{"compound": "triclinic BiAu5S4", "space_group": "P-1", "method": "r2SCAN meta-GGA", "states at Fermi level with spin-orbit coupling [per eV per atom]": 0.03}
{"compound": "non-crystalline IGZO (Zn:Ga:In = 38:37:25)", "method": "r2SCAN with HSE06's shift", "remark": "a learned potential made the glass", "refractive index at 633 nm": 2.007}
{"compound": "monoclinic ScMgHfZr3", "space_group": "P2_1/m", "method": "r2SCAN meta-GGA", "quadrupole coupling size (Mg) [MHz]": 5.15, "highest NQR line (Mg) [MHz]": 1.55, "field gradient Vzz (Hf) [×10²¹ V/m²]": -3.18, "field gradient's asymmetry (Hf)": 0.76, "quadrupole coupling size (Hf) [MHz]": 259, "highest NQR line (Hf) [MHz]": 52.2}
{"compound": "CaF2(110) deposited on LiI(100)", "method": "r2SCAN+rVV10 with HSE06 band edges", "valence offset (film less substrate) [eV]": -4.49, "conduction offset (film less substrate) [eV]": 0.0381}
{"compound": "tetragonal ScMgAg2", "space_group": "P4/mmm", "method": "r2SCAN meta-GGA", "wavelength (dip in reflectance) [nm]": 460, "reflectance (dip in reflectance) [%]": 48}
{"compound": "interface between Mo(110) and Ti2N(110)", "method": "r2SCAN+rVV10", "work of separation [J/m²]": 3.84, "work of adhesion (at most twice the metal's surface energy) [J/m²]": 3.84, "contact angle [degrees]": 82.1, "spacing [Å]": 1.73}
{"compound": "zinc blende ZnS", "system": "Eu substituting for Zn", "method": "HSE06 hybrid DFT", "transition level above valence band (+1/0) [eV]": 0.94, "transition level below conduction band (+1/0) [eV]": 2.43}
{"compound": "NiAs-type NiBi", "space_group": "P63/mmc", "method": "r2SCAN meta-GGA", "remark": "with spin-orbit coupling", "energy above competing phases [meV/atom]": 85}
{"compound": "triclinic Li4As2O7", "space_group": "P-1", "method": "r2SCAN meta-GGA", "mean phonon frequency (Li) [cm-1]": 422, "mean phonon frequency (As) [cm-1]": 325, "mean phonon frequency (O) [cm-1]": 467}
{"compound": "trigonal Ba3Sn8Bi", "space_group": "P3m1", "method": "r2SCAN meta-GGA", "mean Bader charge (Ba) [e]": 1.21, "mean Bader charge (Sn) [e]": -0.39, "mean Bader charge (Bi) [e]": -0.49}
{"compound": "triclinic AlH5C6OCl2", "space_group": "P-1", "method": "r2SCAN+rVV10", "mean Bader charge (Al) [e]": 2.51, "mean Bader charge (H) [e]": 0.06, "mean Bader charge (C) [e]": 0.05, "mean Bader charge (O) [e]": -1.50, "mean Bader charge (Cl) [e]": -0.82}
{"compound": "TaNi2", "space_group": "I4/mmm", "method": "r2SCAN meta-GGA", "quadrupole coupling size (Ni) [MHz]": 9.02, "highest NQR line (Ni) [MHz]": 4.51}
{"compound": "monoclinic KEuPdO3(100) surface", "space_group": "C2/m", "system": "18.9 Å slab", "method": "HSE06 hybrid DFT", "computed band gap [eV]": 1.8}
{"compound": "Au3SnBi3", "system": "(10-11) film, about 14 Å thick (on the ordered crystal's own axes)", "method": "DFT (PBEsol)", "density of states within about 0.2 eV of the Fermi level [states/eV per atom]": 0.414}
{"compound": "triclinic CuV3O8", "space_group": "P-1", "method": "HSE06 hybrid DFT", "electronic permittivity": 4.76, "refractive index": 2.18, "birefringence": 0.273, "reflectance below the gap": 0.138, "electronic polarisability [Å³ per formula unit]": 20.0}
{"compound": "trigonal K2PtC2", "space_group": "P-3m1", "method": "HSE06 with spin–orbit coupling", "undoped Seebeck coefficient (a, 900 K) [μV/K]": -832, "undoped Seebeck coefficient (c, 900 K) [μV/K]": 53}
{"compound": "hexagonal Y5Si3", "space_group": "P6_3/mcm", "system": "neutral Si monovacancy, at the Si-rich extreme", "method": "r2SCAN meta-GGA", "unrelaxed formation energy [eV]": 3.33}
{"compound": "monoclinic TbHoSi2O7", "space_group": "C2", "method": "r2SCAN meta-GGA", "remark": "4f levels left out", "energy above hull [meV/atom]": 2, "density [g/cm³]": 5.71}
{"compound": "rhombohedral MoS2(0001) deposited on InAs(111)A", "method": "r2SCAN+rVV10 with HSE06 band edges", "valence offset (film less substrate) [eV]": -0.84, "conduction offset (film less substrate) [eV]": 0.28}
{"compound": "wurtzite GaN", "system": "Mn substituting for Ga", "method": "r2SCAN with HSE06 band edges", "unpaired electrons (charge +2)": 2, "unpaired electrons (charge +1)": 3, "unpaired electrons (charge 0)": 4, "unpaired electrons (charge -1)": 5}
{"compound": "CoRu3As8", "space_group": "P2/m", "method": "r2SCAN meta-GGA", "volume [Å³ per atom]": 16}
{"compound": "monoclinic MnCo4Pt", "space_group": "P2/m", "method": "vdW-DF-cx", "density of states within about 0.2 eV of the Fermi level [states/eV per atom]": 0.946, "spin polarisation near the Fermi level [%]": -53.53, "largest spin moment on one atom [μB]": 3.131}
{"compound": "triclinic C14H18ClCuN4S2", "space_group": "P-1", "method": "r2SCAN+rVV10", "volume [Å³ per atom]": 10}
{"compound": "tetragonal Hf4CoRh3", "space_group": "I4/mmm", "method": "r2SCAN meta-GGA", "resistivity times mean free path along worst axis [×10⁻¹⁶ Ω m²]": 13.9}